Calculated properties

Boltzmann equation in PET-OMat, on a structure that the potential relaxed and DFT didn't gives MnGa2O4 (manganese gallate) in Fd-3m (temperature: 300, grain: 50) a directionally averaged lattice contribution to the thermal conductivity at 300 K (MLFF + BTE) of 12.23 W/m-K, a highest principal lattice thermal conductivity at 300 K from the Peierls–Boltzmann equation with a machine-learned force field of 12.23 W/m-K, a κ_L along the lowest-κ direction at 300 K (MLIP, BTE) of 12.23 W/m-K, a κ_ph anisotropy ratio (max/min, 300 K, MLFF + BTE) of 1.00, an average isotopically pure lattice thermal conductivity at 300 K (BTE, machine-learning potential) of 12.28 W/m-K and a mean relative phonon linewidth at 300 K (BTE, machine-learning potential) of 2.14 %.

Boltzmann equation in PET-MAD, on a structure that the potential relaxed and DFT didn't gives Pd2PtS3 in P4_2/mmc (temperature: 300) a directionally averaged lattice contribution to the thermal conductivity at 300 K (MLFF + BTE) of 31.78 W/m-K, a highest principal lattice thermal conductivity at 300 K from the Peierls–Boltzmann equation with a machine-learned force field of 38.64 W/m-K, a κ_L along the lowest-κ direction at 300 K (MLIP, BTE) of 18.06 W/m-K, a κ_ph anisotropy ratio (max/min, 300 K, MLFF + BTE) of 2.14, an average isotopically pure lattice thermal conductivity at 300 K (BTE, machine-learning potential) of 34.06 W/m-K and a mean relative phonon linewidth at 300 K (BTE, machine-learning potential) of 0.37 %.

Boltzmann equation in PET-MAD, on a structure that the potential relaxed and DFT didn't gives Mg2ThSiN4 in P3_121 (temperature: 300) a directionally averaged lattice contribution to the thermal conductivity at 300 K (MLFF + BTE) of 1.93 W/m-K, a highest principal lattice thermal conductivity at 300 K from the Peierls–Boltzmann equation with a machine-learned force field of 2.59 W/m-K, a κ_L along the lowest-κ direction at 300 K (MLIP, BTE) of 1.61 W/m-K, a κ_ph anisotropy ratio (max/min, 300 K, MLFF + BTE) of 1.61, an average isotopically pure lattice thermal conductivity at 300 K (BTE, machine-learning potential) of 1.95 W/m-K and a mean relative phonon linewidth at 300 K (BTE, machine-learning potential) of 3.75 %.

Boltzmann equation in PET-OMat, on a structure that the potential relaxed and DFT didn't predicts that MgCr2O4 (magnesium chromite) in Fd-3m (temperature: 300) has a directionally averaged lattice contribution to the thermal conductivity at 300 K (MLFF + BTE) of 51.56 W/m-K, a highest principal lattice thermal conductivity at 300 K from the Peierls–Boltzmann equation with a machine-learned force field of 51.56 W/m-K, a κ_L along the lowest-κ direction at 300 K (MLIP, BTE) of 51.56 W/m-K, a κ_ph anisotropy ratio (max/min, 300 K, MLFF + BTE) of 1.00, an average isotopically pure lattice thermal conductivity at 300 K (BTE, machine-learning potential) of 52.66 W/m-K and a mean relative phonon linewidth at 300 K (BTE, machine-learning potential) of 0.43 %.

Boltzmann equation in PET-OMat, on a structure that the potential relaxed and DFT didn't gives BaNd2MgO5 in Immm (temperature: 300) a directionally averaged lattice contribution to the thermal conductivity at 300 K (MLFF + BTE) of 2.40 W/m-K, a highest principal lattice thermal conductivity at 300 K from the Peierls–Boltzmann equation with a machine-learned force field of 3.25 W/m-K, a κ_L along the lowest-κ direction at 300 K (MLIP, BTE) of 1.72 W/m-K, a κ_ph anisotropy ratio (max/min, 300 K, MLFF + BTE) of 1.89, an average isotopically pure lattice thermal conductivity at 300 K (BTE, machine-learning potential) of 2.41 W/m-K and a mean relative phonon linewidth at 300 K (BTE, machine-learning potential) of 5.69 %.

Boltzmann equation in PET-OMat, on a structure that the potential relaxed and DFT didn't gives Ba6CdMn4O15 in R32 (temperature: 300) a directionally averaged lattice contribution to the thermal conductivity at 300 K (MLFF + BTE) of 1.91 W/m-K, a highest principal lattice thermal conductivity at 300 K from the Peierls–Boltzmann equation with a machine-learned force field of 2.66 W/m-K, a κ_L along the lowest-κ direction at 300 K (MLIP, BTE) of 1.53 W/m-K, a κ_ph anisotropy ratio (max/min, 300 K, MLFF + BTE) of 1.74, an average isotopically pure lattice thermal conductivity at 300 K (BTE, machine-learning potential) of 1.91 W/m-K and a mean relative phonon linewidth at 300 K (BTE, machine-learning potential) of 3.34 %.

Boltzmann equation in PET-MAD, on a structure that the potential relaxed and DFT didn't predicts that CuZnPt2O4 in P2/m (temperature: 300) has a directionally averaged lattice contribution to the thermal conductivity at 300 K (MLFF + BTE) of 13.81 W/m-K, a highest principal lattice thermal conductivity at 300 K from the Peierls–Boltzmann equation with a machine-learned force field of 15.95 W/m-K, a κ_L along the lowest-κ direction at 300 K (MLIP, BTE) of 10.14 W/m-K, a κ_ph anisotropy ratio (max/min, 300 K, MLFF + BTE) of 1.57, an average isotopically pure lattice thermal conductivity at 300 K (BTE, machine-learning potential) of 14.00 W/m-K and a mean relative phonon linewidth at 300 K (BTE, machine-learning potential) of 1.77 %.

Boltzmann equation in PET-MAD, on a structure that the potential relaxed and DFT didn't predicts that Na4Cu6O5 in P31c (temperature: 300) has a directionally averaged lattice contribution to the thermal conductivity at 300 K (MLFF + BTE) of 0.92 W/m-K, a highest principal lattice thermal conductivity at 300 K from the Peierls–Boltzmann equation with a machine-learned force field of 0.92 W/m-K, a κ_L along the lowest-κ direction at 300 K (MLIP, BTE) of 0.92 W/m-K, a κ_ph anisotropy ratio (max/min, 300 K, MLFF + BTE) of 1.00, an average isotopically pure lattice thermal conductivity at 300 K (BTE, machine-learning potential) of 0.92 W/m-K and a mean relative phonon linewidth at 300 K (BTE, machine-learning potential) of 5.28 %.